- Cu2TiSn in P63/mmc: r²SCAN field gradient Vzz (Cu) -1.80 ×10²¹ V/m², field gradient's asymmetry (Cu) 0.00, quadrupole coupling size (Cu) 9.55 MHz, highest NQR line (Cu) 4.78 MHz, field gradient Vzz (Ti) 0.11 ×10²¹ V/m², field gradient's asymmetry (Ti) 0.00
- Na$_3$LiP$_2$O$_7$ in C222$_1$: r²SCAN field gradient Vzz (Li) 0.067 ×10²¹ V/m², field gradient's asymmetry (Li) 0.36, quadrupole coupling size (Li) 0.065 MHz, highest NQR line (Li) 0.033 MHz, field gradient Vzz (P) 6.43 ×10²¹ V/m², field gradient's asymmetry (P) 0.11